DFT results

B11 TiAg / HISS / unit cell volume 68.93 Å³ / number of atoms in the cell 4
Ti2Pd3Cu2 [C2/m] / DFT (r2SCAN) / unit cell volume 197.5 Å³ / number of formula units Z 2
Ti4Co3Cu [Pmmm] / PET-OMat-S (machine-learned potential) / unit cell volume (8 atoms) 107.9 Å³
Rb2WTlF6 [Fm-3m] / DFT-PBEsol / cell volume V (40 atoms) 801.9 Å³
jadeite-type NaAlGe2O6 [C2/c] / DFT (r2SCAN) / unit-cell volume 442.0 Å³ / number of atoms in the cell 40
Mo2CrN3 [R32] / DFT-PBEsol / cell volume (hexagonal axes) 331.7 Å³ / number of atoms in the cell 36
tetragonal PbTiO3 [P4mm] / AM05 (remark: doubtful: it relaxed to a cell whose proportions differ from the given one's by over 8%) / unit cell volume 66.38 Å³ / number of atoms in the cell 5 / volume per atom 13.28 Å³
33R-SiC [R3m] / DFT-PBEsol / conventional cell volume (hexagonal axes, Z = 33) 692.6 Å³
CuO [P42/mmc] / r²SCAN+rVV10 / unit cell volume (Z = 2) 42.71 Å³
Zr2TiAg3Zn3In3 [Cmm2] / hybrid DFT (HSE06) / unit cell volume (24 atoms) 445.8 Å³ / volume per atom 18.57 Å³
Ba2Sr2P2O [I4/mmm] / r²SCAN+rVV10 / cell volume V 393.8 Å³ / number of formula units Z 2 / volume per atom 28.13 Å³
Ba7H12F2 [P-6] / DFT (r2SCAN) / volume of the unit cell 382.4 Å³ / number of atoms in the cell 21 / volume per atom 18.21 Å³
MgSnF6 [R-3] / SevenNet-0 (machine-learned potential) / unit cell volume (hexagonal axes, Z = 3) 353.9 Å³
NbZrO4 [P-4m2] / DFT-PBEsol / cell volume 64.07 Å³ / number of atoms in the cell 6
NaNb3O6 [Immm] / DFT (r2SCAN) / unit-cell volume (40 atoms) 477.6 Å³
Si3Ge2Sn [Imm2] / GFN1-xTB (tight binding) / volume of the conventional unit cell 291.4 Å³ / number of atoms in the cell 12 / volume per atom 24.29 Å³
SrRhO4 [C2/c] / DFT-PBEsol (remark: doubtful) / cell volume V (Z = 4) 345.6 Å³
WTi2ReS8 [Pmm2] / r²SCAN+D3(BJ) / cell volume (12 atoms) 219.2 Å³
Ba2LaSbO6 [Fm-3m] / DFT-PBEsol / unit cell volume (Z = 4) 641.8 Å³
ZrGe [Cmcm] / TM / unit-cell volume 147.0 Å³ / number of atoms in the cell 8
ordered CsI0.5Cl0.5 [R-3m] / r²SCAN+rVV10 / cell volume (hexagonal axes) 981.1 Å³ / number of atoms in the cell 24
ordered Mo2Se0.75Te0.25 [P3m1] / DFT (LDA) / conventional cell volume (12 atoms) 201.8 Å³ / volume per atom 16.81 Å³
MgSc2Ni [P4/mmm] / PET-OMat-S (machine-learned potential) / unit cell volume 79.09 Å³ / number of atoms in the cell 4
Na2GaBSe4 [I-4] / DFT (r2SCAN) / unit-cell volume (Z = 2) 369.3 Å³
ordered CdS0.5Se0.5 [C2/m] / WC / conventional cell volume 334.7 Å³ / number of atoms in the cell 16 / volume per atom 20.92 Å³
TaC [R3m] / optB88-vdW / volume of the unit cell (hexagonal axes) 157.7 Å³ / number of atoms in the cell 12
RuPdP [F-43m] / DFT (r2SCAN) / unit cell volume (Z = 4) 171.8 Å³
BAlN2 [R3m] / MACE-MPA-0 (machine-learned potential) / unit cell volume (hexagonal axes, Z = 3) 99.68 Å³
Sc2SN [P4/mmm] / DFT-PBEsol / volume of the conventional unit cell 56.80 Å³ / number of formula units Z 1 / volume per atom 14.20 Å³
NaLi2Fe3O6 [C2/m] / DFT (r2SCAN) / unit cell volume (Z = 2) 231.8 Å³
Ce2SeF4 [R-3m] / SevenNet-l3i5+D3(BJ) (machine-learned potential) / cell volume (hexagonal axes, 21 atoms) 336.5 Å³ / volume per atom 16.03 Å³
CdHg2S3 [P3m1] / Stillinger-Weber (force field) / conventional cell volume 150.2 Å³ / number of formula units Z 1 / volume per atom 25.03 Å³